First-principles data

[r²SCAN+rVV10] LiTlCeBr6 in P-31c: principal component of the electric field gradient at the bromine site = 8.30 ×10²¹ V/m², asymmetry parameter of the electric field gradient at Br = 0.80, magnitude of CQ(Br) = 61.9 MHz, highest ν_NQR(Br) = 34.1 MHz
[r2SCAN] C2Zr3 in R-3m, No. 166: principal component of the electric field gradient at the carbon site = 0.41 ×10²¹ V/m², asymmetry parameter of the electric field gradient at C = 0.00
[r2SCAN] AgCoSe2 in P2_1/m, No. 11: principal component of the electric field gradient at the silver site = -17.7 ×10²¹ V/m², asymmetry parameter of the electric field gradient at Ag = 0.04, principal component of the electric field gradient at the cobalt site = 3.61 ×10²¹ V/m², asymmetry parameter of the electric field gradient at Co = 0.04, magnitude of CQ(Co) = 36.6 MHz, highest ν_NQR(Co) = 7.85 MHz
[r2SCAN] Y3Ru2Zn9 in Immm: principal component of the electric field gradient at the ruthenium site = -2.04 ×10²¹ V/m², asymmetry parameter of the electric field gradient at Ru = 0.12, magnitude of CQ(Ru) = 22.7 MHz, highest ν_NQR(Ru) = 6.78 MHz
[r2SCAN] CaLa3Ni14 in R3m: principal component of the electric field gradient at the calcium site = 0.10 ×10²¹ V/m², asymmetry parameter of the electric field gradient at Ca = 0.00, magnitude of CQ(Ca) = 0.099 MHz, highest ν_NQR(Ca) = 0.021 MHz
[r2SCAN] Au3GaZn in P2_1/m, No. 11: principal component of the electric field gradient at the zinc site = 5.30 ×10²¹ V/m², asymmetry parameter of the electric field gradient at Zn = 0.12, magnitude of CQ(Zn) = 15.6 MHz, highest ν_NQR(Zn) = 4.68 MHz, principal component of the electric field gradient at the gallium site = 5.30 ×10²¹ V/m², asymmetry parameter of the electric field gradient at Ga = 0.84
[r2SCAN] CuSc2Si in P2_1/m, No. 11: principal component of the electric field gradient at the copper site = 6.33 ×10²¹ V/m², asymmetry parameter of the electric field gradient at Cu = 0.19, magnitude of CQ(Cu) = 33.7 MHz, highest ν_NQR(Cu) = 16.9 MHz, principal component of the electric field gradient at the silicon site = 1.04 ×10²¹ V/m², asymmetry parameter of the electric field gradient at Si = 0.23
[r²SCAN+rVV10] Ge4S6Si in Cc, No. 9: principal component of the electric field gradient at the silicon site = -1.37 ×10²¹ V/m², asymmetry parameter of the electric field gradient at Si = 0.90
[r²SCAN+rVV10] ITe2Tl5 in I4/mcm, No. 140: principal component of the electric field gradient at the tellurium site = 5.32 ×10²¹ V/m², asymmetry parameter of the electric field gradient at Te = 0.05, principal component of the electric field gradient at the iodine site = 4.38 ×10²¹ V/m², asymmetry parameter of the electric field gradient at I = 0.00, magnitude of CQ(I) = 72.8 MHz, highest ν_NQR(I) = 21.8 MHz
[r2SCAN] BaH3N3NaO6P3 in C2/m, No. 12: principal component of the electric field gradient at the sodium site = 1.43 ×10²¹ V/m², asymmetry parameter of the electric field gradient at Na = 0.41, magnitude of CQ(Na) = 3.59 MHz, highest ν_NQR(Na) = 1.85 MHz, principal component of the electric field gradient at the barium site = 6.05 ×10²¹ V/m², asymmetry parameter of the electric field gradient at Ba = 0.51
[r2SCAN] Co6Ga5V in Cmmm, No. 65: principal component of the electric field gradient at the vanadium site = 0.67 ×10²¹ V/m², asymmetry parameter of the electric field gradient at V = 0.40, magnitude of CQ(V) = 0.848 MHz, highest ν_NQR(V) = 0.179 MHz
[r2SCAN] Lu3BiO3 in C2/m: principal component of the electric field gradient at the bismuth site = 9.04 ×10²¹ V/m², asymmetry parameter of the electric field gradient at Bi = 0.41, magnitude of CQ(Bi) = 92.3 MHz, highest ν_NQR(Bi) = 15.2 MHz